Formula	Space group	Case	Theory	Result
LiO5PTi	Pnma, no. 62	at 300 K	DFT (r2SCAN)	frequency at which the normalised accumulated lattice thermal conductivity for 100 nm crystallites reaches 50% 97 cm-1; frequency at which the normalised accumulated lattice thermal conductivity for 100 nm crystallites reaches 90% 482 cm-1
6H-BaO3Tc	-	at 300 K	DFT (r2SCAN)	frequency at which the normalised accumulated lattice thermal conductivity for 100 nm crystallites reaches 50% 71 cm-1; frequency at which the normalised accumulated lattice thermal conductivity for 100 nm crystallites reaches 90% 225 cm-1
Hg-1223 (Ba2Ca2Cu3HgO8)	-	at 300 K	DFT (r2SCAN)	frequency at which the normalised accumulated lattice thermal conductivity for 100 nm crystallites reaches 50% 136 cm-1; frequency at which the normalised accumulated lattice thermal conductivity for 100 nm crystallites reaches 90% 368 cm-1
SScSe	C2/m, no. 12	at 600 K	DFT (r2SCAN)	frequency at which the normalised accumulated lattice thermal conductivity for 100 nm crystallites reaches 50% 69 cm-1; frequency at which the normalised accumulated lattice thermal conductivity for 100 nm crystallites reaches 90% 189 cm-1
Cu3MnSe2S2	Cmm2	at 300 K	DFT (r2SCAN)	frequency at which the normalised accumulated lattice thermal conductivity for 100 nm crystallites reaches 50% 44 cm-1; frequency at which the normalised accumulated lattice thermal conductivity for 100 nm crystallites reaches 90% 77 cm-1
Ni2PtS6	C2/m	at 300 K	r2SCAN+rVV10	frequency at which the normalised accumulated lattice thermal conductivity for 100 nm crystallites reaches 50% 102 cm-1; frequency at which the normalised accumulated lattice thermal conductivity for 100 nm crystallites reaches 90% 182 cm-1
BaHf4O24P6	R-3, no. 148	at 300 K	DFT (r2SCAN)	frequency at which the normalised accumulated lattice thermal conductivity for 100 nm crystallites reaches 50% 60 cm-1; frequency at which the normalised accumulated lattice thermal conductivity for 100 nm crystallites reaches 90% 221 cm-1
BaO6P2	P21/c, no. 14	at 600 K	DFT (r2SCAN)	frequency at which the normalised accumulated lattice thermal conductivity for 100 nm crystallites reaches 50% 79 cm-1
Ca2MgBiSb	Cmc21	at 300 K	r2SCAN+rVV10	frequency at which the normalised accumulated lattice thermal conductivity for 100 nm crystallites reaches 50% 45 cm-1; frequency at which the normalised accumulated lattice thermal conductivity for 100 nm crystallites reaches 90% 163 cm-1
Bi2Te3	R3m, no. 160	at 600 K	r2SCAN+rVV10	frequency at which the normalised accumulated lattice thermal conductivity for 100 nm crystallites reaches 50% 27 cm-1; frequency at which the normalised accumulated lattice thermal conductivity for 100 nm crystallites reaches 90% 89 cm-1
MnO8P2Ti	P21/m, no. 11	at 600 K	r2SCAN+U	frequency at which the normalised accumulated lattice thermal conductivity for 100 nm crystallites reaches 50% 77 cm-1; frequency at which the normalised accumulated lattice thermal conductivity for 100 nm crystallites reaches 90% 336 cm-1
magnesite (CMgO3)	R-3c, no. 167	at 600 K	DFT (r2SCAN)	frequency at which the normalised accumulated lattice thermal conductivity for 100 nm crystallites reaches 50% 168 cm-1; frequency at which the normalised accumulated lattice thermal conductivity for 100 nm crystallites reaches 90% 292 cm-1
GeRhTe3	R-3, no. 148	at 600 K	r2SCAN+rVV10	frequency at which the normalised accumulated lattice thermal conductivity for 100 nm crystallites reaches 50% 40 cm-1; frequency at which the normalised accumulated lattice thermal conductivity for 100 nm crystallites reaches 90% 79 cm-1
SnSe	I4/m	at 300 K	r2SCAN+rVV10	frequency at which the normalised accumulated lattice thermal conductivity for 100 nm crystallites reaches 50% 31 cm-1; frequency at which the normalised accumulated lattice thermal conductivity for 100 nm crystallites reaches 90% 127 cm-1
half-Heusler VRuSb	F-43m	at 300 K	DFT (r2SCAN)	frequency at which the normalised accumulated lattice thermal conductivity for 100 nm crystallites reaches 50% 89 cm-1; frequency at which the normalised accumulated lattice thermal conductivity for 100 nm crystallites reaches 90% 214 cm-1
H2O13Ti6	C2/m, no. 12	at 300 K	DFT (r2SCAN)	frequency at which the normalised accumulated lattice thermal conductivity for 100 nm crystallites reaches 50% 83 cm-1; frequency at which the normalised accumulated lattice thermal conductivity for 100 nm crystallites reaches 90% 310 cm-1
Y2CuInS4	Cmcm	at 300 K	DFT (r2SCAN)	frequency at which the normalised accumulated lattice thermal conductivity for 100 nm crystallites reaches 50% 81 cm-1; frequency at which the normalised accumulated lattice thermal conductivity for 100 nm crystallites reaches 90% 171 cm-1
As2Ca2Cd	Cmc21, no. 36	at 300 K	r2SCAN+rVV10	frequency at which the normalised accumulated lattice thermal conductivity for 100 nm crystallites reaches 50% 46 cm-1; frequency at which the normalised accumulated lattice thermal conductivity for 100 nm crystallites reaches 90% 142 cm-1
YAu2(SO4)4	C2/m	at 600 K	DFT (r2SCAN)	frequency at which the normalised accumulated lattice thermal conductivity for 100 nm crystallites reaches 50% 50 cm-1; frequency at which the normalised accumulated lattice thermal conductivity for 100 nm crystallites reaches 90% 535 cm-1
MnS4ScZn	Imma, no. 74	at 300 K	DFT (r2SCAN)	frequency at which the normalised accumulated lattice thermal conductivity for 100 nm crystallites reaches 50% 66 cm-1; frequency at which the normalised accumulated lattice thermal conductivity for 100 nm crystallites reaches 90% 168 cm-1
GeLiPdSc	F-43m, no. 216	at 600 K	DFT (r2SCAN)	frequency at which the normalised accumulated lattice thermal conductivity for 100 nm crystallites reaches 50% 73 cm-1; frequency at which the normalised accumulated lattice thermal conductivity for 100 nm crystallites reaches 90% 144 cm-1
CdMg4Te5	P3m1, no. 156	at 300 K	r2SCAN+rVV10	frequency at which the normalised accumulated lattice thermal conductivity for 100 nm crystallites reaches 50% 49 cm-1; frequency at which the normalised accumulated lattice thermal conductivity for 100 nm crystallites reaches 90% 83 cm-1
Ca2Cl2NiO10Te4	P-1, no. 2	at 300 K	r2SCAN+U	frequency at which the normalised accumulated lattice thermal conductivity for 100 nm crystallites reaches 50% 55 cm-1; frequency at which the normalised accumulated lattice thermal conductivity for 100 nm crystallites reaches 90% 307 cm-1
BaGeO4Pb	P212121, no. 19	at 600 K	DFT (r2SCAN)	frequency at which the normalised accumulated lattice thermal conductivity for 100 nm crystallites reaches 50% 32 cm-1; frequency at which the normalised accumulated lattice thermal conductivity for 100 nm crystallites reaches 90% 202 cm-1